Computed values

[mTASK] (110) In3As2Sb surface (Cmc21, #36), film thickness 8.6 Å: valence band maximum below the vacuum level = 5.05 eV
[r2SCAN+D3(BJ)-ATM] (100) BaI4 surface (P-1, #2), film thickness 11.5 Å: valence band maximum below the vacuum level = 6.27 eV
[r2SCAN+rVV10] (001) Sr4AcAsSe4 surface (P4/nmm, #129): valence band maximum below the vacuum level = 3.52 eV
[HSE06 hybrid DFT] (001) RhSbP surface (P21/c, #14), top layer Sb, then P, from the bulk band edges: valence band maximum below the vacuum level = 4.99 eV
[DFT (PBEsol)] (010) ordered In0.2Al0.8P0.4As0.6 surface (Cm, #8), film thickness 6.0 Å: valence band maximum below the vacuum level = 5.45 eV
[r2SCAN meta-GGA] AuScO2 (R-3m), (11-20) surface, ending in AuScO2 over AuScO2, from the bulk band edges: valence band maximum below the vacuum level = 4.43 eV
[HSE06 hybrid DFT] (110) diopside-type CaMgGe2O6 surface, top layer O, then Mg, from the bulk band edges: valence band maximum below the vacuum level = 8.46 eV
[r2SCAN meta-GGA] (110) TlAuO2 surface (Cmcm, #63): valence band maximum below the vacuum level = 4.67 eV
[r2SCAN meta-GGA] (110) B2AsP surface (I-42d, #122), top layer B2AsP, then B2AsP, from the bulk band edges: valence band maximum below the vacuum level = 5.45 eV
[HSE06 hybrid DFT] (10-11) Rb3Sc2Cl9 surface (R-3c, #167), top layer Cl (out of RbCl3), then RbCl2 (out of RbCl3), Sc, Cl, RbCl, Cl, Sc, RbCl3, RbCl3 and Sc, from the bulk band edges: valence band maximum below the vacuum level = 8.36 eV
[HSE06 hybrid DFT] (001) Ba2Sn surface (Pnma, #62), top layer Ba, then Sn, from the bulk band edges: valence band maximum below the vacuum level = 2.21 eV
[r2SCAN meta-GGA] (211) YCu2O4 surface (I41/a, #88), top layer Cu, then O, from the bulk band edges: valence band maximum below the vacuum level = 5.20 eV
[DFT (PBEsol)] (110) Fr2NaAsBr6 surface (Fm-3m, #225), film thickness 7.8 Å: valence band maximum below the vacuum level = 6.12 eV
[HSE06 hybrid DFT] altaite (PbTe), (111) slab, top layer a half-occupied layer of Te, then Pb, from the bulk band edges: valence band maximum below the vacuum level = 5.30 eV; vs expt.: PbTe (Fm-3m): surface ionisation energy 5 eV (sum of gap and electron affinity)
[r2SCAN+rVV10] (102) Bi2OSe2 surface (P4/nmm, #129), top layer Se, then Se and O, from the bulk band edges: valence band maximum below the vacuum level = 5.92 eV
[r2SCAN meta-GGA] (101) Al2GeSe surface (I-42d, #122), top layer a half-occupied layer of Al, then Se, from the bulk band edges: valence band maximum below the vacuum level = 5.14 eV
[r2SCAN meta-GGA] (110) MgGa2S4 surface (C2/c, #15), top layer S (out of GaS), then Ga (out of GaS), S (out of GaS), Ga (out of GaS) and S, from the bulk band edges: valence band maximum below the vacuum level = 6.41 eV
[r2SCAN+rVV10] Zn3Sn2P4Te (F222), (103) surface: valence band maximum below the vacuum level = 5.35 eV
[r2SCAN meta-GGA] (100) Ba5Sb2O2 surface (Ima2, #46): valence band maximum below the vacuum level = 1.97 eV
[HSE06 hybrid DFT] (11-20) La3BeVS7 surface (P63, #173), top layer La, then LaS2, from the bulk band edges: valence band maximum below the vacuum level = 4.45 eV
[HSE06 hybrid DFT] (010) ordered Mg0.25Zn0.75S surface (Cm, #8), film thickness 7.7 Å: valence band maximum below the vacuum level = 6.96 eV
[r2SCAN+rVV10] (112) CuAu-type In0.5Ga0.5As surface: valence band maximum below the vacuum level = 5.13 eV
[HSE06 hybrid DFT] Ni(OH)2 (P-3m1), (10-10) surface, ending in OH over Ni, from the bulk band edges: valence band maximum below the vacuum level = 4.85 eV
[r2SCAN+rVV10] (10-110) GeSb2Se4 surface (R-3m, #166), top layer Se, then Sb, from the bulk band edges: valence band maximum below the vacuum level = 4.52 eV
[r2SCAN+U] (11-20) TiTa3O6 surface (R-3, #148), top layer O, then O (out of TaO2), TaO (out of TaO2) and TaO, from the bulk band edges: valence band maximum below the vacuum level = 5.15 eV
[r2SCAN meta-GGA] Zn2AlO2N (Cmc21), (010) surface: valence band maximum below the vacuum level = 5.91 eV
[DFT (PBEsol)] MgHg2Zn2Te5 (I-4m2), (100) surface, 8.9 Å film: valence band maximum below the vacuum level = 5.05 eV
[r2SCAN meta-GGA] (100) La2Pd2O5 surface (P42/m, #84): valence band maximum below the vacuum level = 4.62 eV
[r2SCAN+rVV10] (0001) corundum-type Ga2O3 surface: valence band maximum below the vacuum level = 7.04 eV
[HSE06 hybrid DFT] (111) Ca3ZnO4 surface (P4/mmm, #123), top layer CaO, then CaO and ZnO, from the bulk band edges: valence band maximum below the vacuum level = 4.77 eV
[HSE06 hybrid DFT] Ge3TeSe2 (P3m1), (10-10) surface, ending in half a plane of GeSe over GeSe, from the bulk band edges: valence band maximum below the vacuum level = 4.75 eV
[r2SCAN meta-GGA] Ba3Zn3(TeO6)(PO4)2 (P321), (10-10) surface, ending in O over Ba, from the bulk band edges: valence band maximum below the vacuum level = 5.66 eV